When KZr2SbSe6 in P-31m (temperature: 600, bands: hse06, doping: 21) is calculated with Boltzmann transport with scattering in proportion to the density of states (r2SCAN's bands fitted to HSE06's, with spin-orbit coupling), the Seebeck coefficient with 10²¹ electrons per cm³ at 600 K, with scattering in proportion to the density of states is -225 μV/K and the Seebeck coefficient with 10²¹ holes per cm³ at 600 K, with scattering in proportion to the density of states is 123 μV/K.